{"formula": "Th5GeSb4", "sg": "I4/m", "xc": "r²SCAN+rVV10", "field gradient Vzz (Ge) [×10²¹ V/m²]": 3.51, "field gradient's asymmetry (Ge)": 0.00, "quadrupole coupling size (Ge) [MHz]": 16.6, "highest NQR line (Ge) [MHz]": 2.77, "field gradient Vzz (Sb) [×10²¹ V/m²]": 2.69, "field gradient's asymmetry (Sb)": 0.10}
{"formula": "La3Ir3Sb4", "sg": "I-43d", "xc": "r2SCAN", "field gradient Vzz (La) [×10²¹ V/m²]": 8.99, "field gradient's asymmetry (La)": 0.00, "quadrupole coupling size (La) [MHz]": 44.8, "highest NQR line (La) [MHz]": 9.60, "field gradient Vzz (Sb) [×10²¹ V/m²]": -8.16, "field gradient's asymmetry (Sb)": 0.00}